Calculated properties

Crystal	Symmetry	System	Functional	Remark	Result
ScCu<sub>4</sub>In	F-43m	-	r2SCAN meta-GGA	-	ε′(633 nm) -23; optical dielectric constant (imaginary part, 633 nm) 29
TiV<sub>2</sub>WN<sub>4</sub>	P3m1	-	PET-OMAD-S (machine-learned potential)	-	compression modulus 307 GPa
C<sub>12</sub>H<sub>9</sub>Cl<sub>3</sub>INO	P-1	-	r2SCAN+rVV10	-	energy above hull (E<sub>hull</sub>) 273 meV per atom; atomisation energy per atom 4.81 eV/atom; crystallographic density D<sub>x</sub> 1.98 g/cc; formation energy per atom including spin-orbit coupling -0.122 eV/atom
Ba<sub>3</sub>CuPtO<sub>6</sub>	C2/c	-	r2SCAN and HSE06	-	electronic dielectric constant 4.48; lattice contribution to the permittivity ε<sub>latt</sub> 8.25; optical refractive index 2.12; refractive index anisotropy (Δn) 0.175; sub-bandgap reflectance 0.128; optical polarizability 22.1 Å³ per formula unit
Ca<sub>2</sub>AlSbO<sub>6</sub>	P2<sub>1</sub>/c	-	r2SCAN meta-GGA	-	dimensionless Fröhlich coupling strength for electrons 2.05; E<sub>b</sub> (electron polaron) 159 meV; electron polaron effective mass 0.78 m_0; hole Fröhlich coupling constant 4.42; hole polaron binding energy 357 meV; polaron-renormalised hole mass 7.9 m_0
CeBrCl<sub>2</sub>	P2<sub>1</sub>/m	-	r2SCAN+U	-	net magnetization 0.2 μB per atom
NbPt9Al2	P4/mmm	-	r2SCAN meta-GGA	-	mean Bader effective charge Q<sub>B</sub> of Nb 1.75 e; mean Bader effective charge Q<sub>B</sub> of Pt -0.66 e; mean Bader effective charge Q<sub>B</sub> of Al 2.11 e
MgAg6Al6	P6/mmm	-	r2SCAN meta-GGA	-	maximum ρλ over the transport axes 20.2 ×10⁻¹⁶ Ω m²
SrMg<sub>2</sub>Cu<sub>2</sub>Ge<sub>2</sub>	R-3m	-	r2SCAN meta-GGA	-	strontium electric field gradient (V<sub>zz</sub>) -1.38 ×10²¹ V/m²; (V<sub>xx</sub> − V<sub>yy</sub>)/V<sub>zz</sub> at the Sr site 0.00; magnitude of the Sr quadrupole coupling constant 10.2 MHz; Sr NQR frequency ν<sub>NQR</sub> (highest line) 1.70 MHz; magnesium electric field gradient (V<sub>zz</sub>) 0.55 ×10²¹ V/m²; (V<sub>xx</sub> − V<sub>yy</sub>)/V<sub>zz</sub> at the Mg site 0.00
Im-3m Na(110) on I4/mcm TiSb2(101)	-	-	r2SCAN+rVV10	-	interface separation energy 1.09 J/m2; smallest cross-interface atomic separation 2.97 angstrom; Φ(Na) − Φ(TiSb<sub>2</sub>) -1.38 eV
I4<sub>1</sub>/a barium molybdate (001)/Fd-3m germanium(100) heterostructure	-	-	r2SCAN+rVV10 with HSE06 band edges	-	valence band discontinuity ΔE<sub>v</sub> (positive if higher in BaMoO<sub>4</sub>) -4.82 eV; conduction band discontinuity ΔE<sub>c</sub> (positive if higher in BaMoO<sub>4</sub>) 0.0342 eV
InTe<sub>2</sub>	Cmcm	-	r2SCAN+rVV10	-	In 5s PDOS at E<sub>F</sub> (states/eV/In atom) 0.017; In 5p PDOS at E<sub>F</sub> (states/eV/In atom) 0.024; Te 5s PDOS at E<sub>F</sub> (states/eV/Te atom) 0.012; Te 5p PDOS at E<sub>F</sub> (states/eV/Te atom) 0.34
Y4Pd12Si	Im-3m	-	r2SCAN meta-GGA	-	Y 4d PDOS at E<sub>F</sub> (states/eV/Y atom) 0.10; Pd 4d PDOS at E<sub>F</sub> (states/eV/Pd atom) 0.091; Si 3p PDOS at E<sub>F</sub> (states/eV/Si atom) 0.49
BaTb<sub>2</sub>S<sub>4</sub>	Pnma	Tb-on-Ba antisite defect (Tb<sub>Ba</sub>), in the growth that favours it most	r2SCAN+rVV10 with HSE06 band edges	-	E<sub>f</sub>(q = +1, E<sub>F</sub> = E<sub>VBM</sub>) -1.65 eV; E<sub>f</sub>(q = 0, E<sub>F</sub> = E<sub>VBM</sub>) 0.90 eV
AgSbAsO<sub>6</sub>	C2/c	-	r2SCAN meta-GGA	-	44 component of the elastic stiffness tensor in Voigt notation 33.9 GPa; 55 component of the elastic stiffness tensor in Voigt notation 28.0 GPa; 66 component of the elastic stiffness tensor in Voigt notation 74.3 GPa; 15 component of the elastic stiffness tensor in Voigt notation 6.0 GPa; 25 component of the elastic stiffness tensor in Voigt notation 1.5 GPa; 35 component of the elastic stiffness tensor in Voigt notation 12.2 GPa
SiB<sub>6</sub>CP<sub>6</sub>	R3m	-	r2SCAN+rVV10	-	shear modulus 177 GPa; modulus of elasticity 398 GPa
Ca<sub>4</sub>N<sub>2</sub>S	Cmcm	electrons	HSE06 + spin-orbit coupling	-	largest ratio of power factor to scattering time at 600 K with a thermopower of at least 100 μV/K in magnitude 6.1 ×10¹⁰ W/(m K² s); largest ratio of power factor to scattering time at 900 K with a thermopower of at least 100 μV/K in magnitude 12 ×10¹⁰ W/(m K² s)
Tl2Zn(SO4)2·6H2O	P21/c	(100) surface, ending in O over O and TlH, from the bulk band edges	HSE06 hybrid DFT	-	surface electron affinity χ 1.6 eV
Sb<sub>4</sub>Te<sub>3</sub>	R-3m	-	r2SCAN+rVV10	-	mean Sb Bader volume 28.8 Å3; mean Te Bader volume 36.6 Å3
YSbO4	P-1	-	r2SCAN meta-GGA	-	highest LO frequency of the IR-active modes 800 1/cm
Ag<sub>5</sub>ScF<sub>8</sub>	C2/m	-	M06-SX	-	calculated E<sub>g</sub> 2.9 eV
BaMg<sub>6</sub>Ga<sub>2</sub>	P4/mmm	-	r2SCAN meta-GGA	-	magnitude of the Ga quadrupole coupling constant 17.3 MHz; Ga NQR frequency ν<sub>NQR</sub> (highest line) 8.66 MHz
Pm-3m YbHg(100)/Ibam silicon diselenide (010) stack	-	-	r2SCAN+rVV10 with HSE06 band edges	this method failed a lab check: a barrier's change between two metals on one substrate	electron Schottky barrier 0.83 eV; hole Schottky barrier 1.83 eV
Zr<sub>6</sub>PtBi<sub>2</sub>	P-62m	-	OFR2	-	E<sub>f</sub> -0.6 eV/atom